According to PET-OMat-S (machine-learned potential), MoFe2B4 in Immm has a conventional cell volume of 116.1 Å³ and a number of atoms in the cell of 14. At the MACE-MPA-0 (machine-learned potential) level, Ni3Sb in Pmmn shows a conventional cell volume of 102.9 Å³ and a number of formula units Z of 2. At the r2SCAN+rVV10 level, HfTeSe in P3m1, No. 156 shows a conventional cell volume of 84.18 Å³ and a number of atoms in the cell of 3. At the PET-OMat-S (machine-learned potential) level, VRu3Ge2 in P4/mmm, No. 123 shows a conventional cell volume (Z = 1) of 83.17 Å³. At the DFT (PBEsol) level, Sr2SbBr in I41/amd, No. 141 shows a conventional cell volume of 559.0 Å³ and a number of formula units Z of 4. According to HSE06 hybrid DFT, Pb2CdSnSe4 in R3m, No. 160 has a conventional cell volume (hexagonal axes, Z = 3) of 652.6 Å³. According to PET-OMAD-S (machine-learned potential), PtPd2Tl in P4/mmm, No. 123 has a conventional cell volume of 64.72 Å³, a number of formula units Z of 1 and a volume per atom of 16.18 Å³. According to HSE06 hybrid DFT, TiNb4 in C2/m has a conventional cell volume (10 atoms) of 176.8 Å³ and a volume per atom of 17.68 Å³. At the r2SCAN meta-GGA level, AgMg2InS4 in Cm, No. 8 shows a conventional cell volume (Z = 2) of 377.4 Å³. At the PET-OMat-S (machine-learned potential) level, ZrHfSi in I4/mmm shows a conventional cell volume of 233.1 Å³ and a number of atoms in the cell of 12. At the PET-OMat-S+D3(BJ) (machine-learned potential) level, Hf2PtSe4Te2 in Cm, No. 8 shows a conventional cell volume (Z = 2) of 441.6 Å³. According to r2SCAN+rVV10, RuInAs2 in Pmn21, No. 31 has a conventional cell volume (Z = 20) of 1519 Å³. At the r2SCAN meta-GGA level, Cr2RhPt in Pmm2 shows a conventional cell volume (Z = 1) of 55.88 Å³. At the SevenNet-0 (machine-learned potential) level, Ir6GaAl5 in Cmmm shows a conventional cell volume (Z = 2) of 332.5 Å³. According to r2SCAN+rVV10, Cs2LaNdSe4 in P2/m has a conventional cell volume (8 atoms) of 279.7 Å³. At the CHGNet 0.3.0 (machine-learned potential) level, HfZrTi2Se8 in Pmm2, No. 25 shows a conventional cell volume of 296.4 Å³ and a number of formula units Z of 1. At the DFT (PBE) level, Sr2TiZrO6 in P4/mmm shows a conventional cell volume of 135.6 Å³ and a number of formula units Z of 1. At the r2SCAN+SOC level, Zr4AuZn3 in P4/mmm shows a conventional cell volume of 149.7 Å³, a number of atoms in the cell of 8 and a volume per atom of 18.71 Å³. At the HSE06 hybrid DFT level, Co3Pt5 in Pmm2, No. 25 (remark: doubtful: the cell isn't fully relaxed) shows a conventional cell volume (Z = 1) of 115.3 Å³. At the DFT (PBEsol) level, Sn3GeSi2 in I-4m2 (remark: doubtful: it relaxed to a cell whose proportions differ from the given one's by over 8%) shows a conventional cell volume (12 atoms) of 329.4 Å³. According to DFT-LDA, 1T-HfS2 in P-3m1 has a conventional cell volume of 62.08 Å³ and a number of atoms in the cell of 3. According to PBE+D3, β-gallium nitride has a conventional cell volume of 92.58 Å³ and a number of atoms in the cell of 8. At the DFT (PBEsol) level, HfTi2VO8 in Immm, No. 71 shows a conventional cell volume of 256.4 Å³ and a number of atoms in the cell of 24. According to DFT-LDA, Ti3MoIr2 in Cmmm, No. 65 has a conventional cell volume of 172.6 Å³, a number of formula units Z of 2 and a volume per atom of 14.38 Å³. According to r2SCAN meta-GGA, Th2IrReI2 in R3m, No. 160 has a conventional cell volume (hexagonal axes, 18 atoms) of 588.2 Å³ and a volume per atom of 32.68 Å³. At the r2SCAN meta-GGA level, MgBe4Ga2Si2N8 in P2/c, No. 13 shows a conventional cell volume of 318.9 Å³ and a number of atoms in the cell of 34. According to r2SCAN meta-GGA, AlGaIn6N6As2 in Cm has a conventional cell volume (32 atoms) of 539.1 Å³. According to r2SCAN+rVV10, SrBeI4 in P21/m, No. 11 has a conventional cell volume of 461.4 Å³ and a number of atoms in the cell of 12. According to DFT-LDA, GeSnS2Te2 in P-3m1 has a conventional cell volume of 143.1 Å³ and a number of atoms in the cell of 6. According to HSE06 hybrid DFT, Pt2GaSbS2 in P21, No. 4 has a conventional cell volume of 217.4 Å³ and a number of formula units Z of 2. At the HSE06 hybrid DFT level, Cs4AuH3 in Pmmm, No. 47 shows a conventional cell volume (Z = 1) of 308.0 Å³. According to HSE06 hybrid DFT, 3R-silver aluminate has a conventional cell volume (hexagonal axes) of 132.5 Å³, a number of atoms in the cell of 12 and a volume per atom of 11.04 Å³.